Computed values

Q: What does HSE give for Cs2PuBr4Cl2 (space group C2/m)?
A: The calculated min. direct gap is 2.30 eV.

Q: What does HSE give for CrGaNa2O4 (space group P2/m)?
A: The calculated min. direct gap is 4.99 eV.